Simulation summary

Hf10Ga3C6 (space group Pm), compare: mixture by BEEF-vdW -> BEEF-vdW formation energy -0.684 eV atom⁻¹, BEEF-vdW ensemble spread in E_form 0.155 eV atom⁻¹, spread in the energy relative to the mixture of competing phases 15 meV atom⁻¹, share of ensemble functionals that energetically favor it over the mixture of competing phases 0.00 %